First-principles data

Formula; Space group; Case; Functional; Result
Cl5 Na2 Ni1; P2_1/m, No. 11; -; r2SCAN+U+rVV10; "m*h (5° off [10−1]) 4.6 m0; m*h (18° off [101]) 11 m0; b-axis hole effective mass 18 m0"
UTe2Br2; P-1; -; DFT-HSE06; computed bandgap energy 1.46 eV
Pd3 Sc1; P6_3/mmc, No. 194; (10-10) slab; DFT-r2SCAN; surface formation energy 1.63 J m⁻²
Ge1 Na4 O3; Cc, No. 9; -; r2SCAN shifted to the HSE06 gap; "b-axis refractive index at 589 nm 1.92; refractive index at 589 nm in a direction 24° from the a axis 1.93; n (λ = 589 nm, E at 44° to c) 1.96"